Calculated properties

Within r2SCAN+rVV10 and r2SCAN, ZnIn2Se2S2 [#5] is found to have a strongest infrared line of 287 cm-1, a strongest infrared line's intensity of 397 km/mol, a total infrared intensity of 1702 km/mol and a highest polar longitudinal frequency of 333 cm-1.

Within r2SCAN and HSE06, Ca6CoN5 [P63/mcm] is found to have a strongest infrared line of 656 cm-1, a strongest infrared line's intensity of 2548 km/mol, a total infrared intensity of 10065 km/mol and a highest polar longitudinal frequency of 714 cm-1.

Within r²SCAN, Bi2TeO6 [P21/c] is found to have a strongest infrared line of 460 cm-1, a strongest infrared line's intensity of 902 km/mol, a total infrared intensity of 7090 km/mol and a highest polar longitudinal frequency of 702 cm-1.

Within r²SCAN, PrCd3P3 [#194] is found to have a strongest infrared line of 208 cm-1, a strongest infrared line's intensity of 2856 km/mol, a total infrared intensity of 4672 km/mol and a highest polar longitudinal frequency of 321 cm-1.

layered Li2MnO3 [#12] was studied in r2SCAN+U and HSE06, where its strongest infrared line equals 500 cm-1, its strongest infrared line's intensity equals 677 km/mol, its total infrared intensity equals 4816 km/mol and its highest polar longitudinal frequency equals 746 cm-1.